First-principles data

## Ti3Pd5 (space group P4/mmm)
PET-MAD-S 1.6 (machine-learned potential) results
unit cell volume: 123.4 Å³
number of atoms in the cell: 8
volume per atom: 15.42 Å³

## ordered CsZn₀.₅Cd₀.₅As (space group #115)
DFT-PBEsol results
unit-cell volume: 175.1 Å³
number of atoms in the cell: 6

## BaMgCu₂P₂ (space group #164)
DFT (LDA) results
unit cell volume: 106.1 Å³
number of formula units Z: 1

## TiSiO₄ (space group #3)
DFT-PBEsol results
volume of the unit cell: 287.0 Å³
number of formula units Z: 3

## Cs2AgCrCl6 (space group P-3m1)
r²SCAN+U+rVV10 results
unit cell volume: 276.9 Å³
number of atoms in the cell: 10

## monoclinic K₂TeBr₆ (space group #14)
r²SCAN+rVV10 results
unit cell volume (18 atoms): 594.4 Å³
volume per atom: 33.02 Å³

## Sr₈Fe₃N₈ (space group #12)
DFT-r2SCAN results
unit cell volume: 714.4 Å³
number of atoms in the cell: 38

## TiMo₆Mn (space group #166)
DFT-PBEsol results
unit cell volume (hexagonal axes, Z = 3): 353.0 Å³
volume per atom: 14.71 Å³